[r2SCAN+rVV10] Ge8Te7Se [R3m, no. 160], neutral Te vacancy defect, 9b site (0.17, 0.83, 0.6), under Te-rich conditions: change in total magnetization = 0.0 μ_B
[r2SCAN+U] beta-BiFeO3 [Pnma], neutral O vacancy, site 8d at 0.2 0.55 0.69, O-rich (remark: Another defect let the crystal relax to a form that is 4 meV per atom lower, so the crystal is unstable at 0 K): change in total magnetization = 0.0 μ_B
[r²SCAN] cadmium silicon phosphide chalcopyrite, neutral Si vacancy defect, silicon-rich environment (remark: ends as P on Si's site beside a vacancy of P): change in total magnetization = 0.0 μ_B
[r²SCAN] hafnium silicate (HfSiO4) [I41/amd, no. 141], neutral Si vacancy defect, silicon-rich environment: change in total magnetization = 0.0 μ_B
[r2SCAN+U] FeSbO2F2 [C2/c, no. 15], neutral Sb vacancy defect, antimony-rich environment: change in total magnetization = 1 μ_B
[r2SCAN+U] CaTiF5 [C2/c, no. 15], neutral Ca vacancy defect, calcium-rich environment: change in total magnetization = -2 μ_B
[r2SCAN+rVV10] ZnSiSb2 [I-42d], neutral Si vacancy, Si-rich (remark: ends as Sb on Si's site beside a vacancy of Sb): change in total magnetization = 0.0 μ_B
[r2SCAN+U] Sr3Ni2O6 [R-3c], neutral O vacancy, O-rich: change in total magnetization = 0.0 μ_B